Computed values

1. Ti₂CuP₃ (P-4m2, no. 115): PBEsol volume of the conventional unit cell 84.10 Å³, number of atoms in the cell 6
2. HfMoC (Pnma): MACE-MPA-0 (machine-learned potential) volume of the conventional unit cell (12 atoms) 168.0 Å³
3. Au₃TeO₃F₃ (R3, no. 146): CAM-B3LYP volume of the conventional unit cell (hexagonal axes) 515.4 Å³, number of formula units Z 3
4. Nb₂₂TiTa (C2/m, no. 12): PBEsol volume of the conventional unit cell (48 atoms) 838.4 Å³
5. Pb₁₇Hg₂₄Se₁₁ (Amm2, no. 38): r2SCAN volume of the conventional unit cell 2941 Å³, number of atoms in the cell 104
6. TaYBr₂Cl₆ (P1, no. 1): PET-OMat-S+D3(BJ) (machine-learned potential) volume of the conventional unit cell 293.7 Å³, number of formula units Z 1
7. SnGe₃ (P3m1, no. 156): GFN1-xTB (tight binding) volume of the conventional unit cell (8 atoms) 209.7 Å³
8. Ni₂LaMgP₂ (P-3m1, no. 164): r2SCAN volume of the conventional unit cell (Z = 1) 96.06 Å³
9. CoFeTc₂ (F-43m, no. 216): r2SCAN volume of the conventional unit cell 212.2 Å³, number of formula units Z 4
10. Cu₆Co (R-3, no. 148): MACE-MPA-0 (machine-learned potential) volume of the conventional unit cell (hexagonal axes, Z = 3) 249.5 Å³
11. ScCaLiF₆ (P-31c, no. 163): r2SCAN volume of the conventional unit cell (18 atoms) 231.5 Å³
12. Sn₂SrBaSe₄ (P2/m, no. 10): optB88-vdW volume of the conventional unit cell 250.5 Å³, number of formula units Z 1, volume per atom 31.31 Å³
13. CrAgO₄ (P-1, no. 2): r²SCAN+U volume of the conventional unit cell (Z = 2) 169.2 Å³
14. Cd₂SnF₆ (I4/mmm, no. 139): PBE volume of the conventional unit cell (18 atoms) 265.7 Å³
15. KBH4 (P42/nmc): HSE06+D3 volume of the conventional unit cell (Z = 2) 136.6 Å³, volume per atom 11.38 Å³
16. TiTaSi₂ (Amm2, no. 38): PBEsol volume of the conventional unit cell (Z = 2) 117.7 Å³, volume per atom 14.71 Å³